Computed values

According to Stillinger-Weber (force field), Zn2Cd2SSeTe2 (Fmm2) has a polycrystalline transverse sound velocity of 2.217 km/s and an elastic Debye temperature θ_D of 245.2 K.
At the DFT (PBEsol) level, CdZnCa2Si2 (C2/m, monoclinic) shows a polycrystalline transverse sound velocity of 3.125 km/s and an elastic Debye temperature θ_D of 369.8 K.
At the DFT (PBEsol) level, Ag3Sr (Pmmn, orthorhombic) shows a polycrystalline transverse sound velocity of 1.550 km/s and an elastic Debye temperature θ_D of 180.6 K.
At the DFT (PBEsol) level, Zn7S6Te (Imm2, orthorhombic) shows a polycrystalline transverse sound velocity of 2.684 km/s and an elastic Debye temperature θ_D of 327.4 K.
At the DFT (PBEsol) level, Pb2Cs2IBr5 (Cm, monoclinic) shows a polycrystalline transverse sound velocity of 1.124 km/s and an elastic Debye temperature θ_D of 111.0 K.
At the r2SCAN meta-GGA level, NiZn2Ba3O6 (C2, monoclinic) shows a polycrystalline transverse sound velocity of 2.457 km/s and an elastic Debye temperature θ_D of 320.9 K.
According to r2SCAN meta-GGA, Ac4N2O3 (C2/m) has a polycrystalline transverse sound velocity of 1.919 km/s and an elastic Debye temperature θ_D of 229.5 K.
At the Stillinger-Weber (force field) level, HgCdSeTe (Fmm2) shows a polycrystalline transverse sound velocity of 1.693 km/s and an elastic Debye temperature θ_D of 179.9 K.
According to DFT (PBEsol), Na2CsP (Pmmn, orthorhombic) has a polycrystalline transverse sound velocity of 1.734 km/s and an elastic Debye temperature θ_D of 183.1 K.
At the PET-OMat-S (machine-learned potential) level, Mg3CdPdPtCu6 (R3m) shows a polycrystalline transverse sound velocity of 2.300 km/s and an elastic Debye temperature θ_D of 309.8 K.
At the DFT (PBEsol) level, Al2Ga3P4As (R3m, rhombohedral) shows a polycrystalline transverse sound velocity of 3.603 km/s and an elastic Debye temperature θ_D of 433.8 K.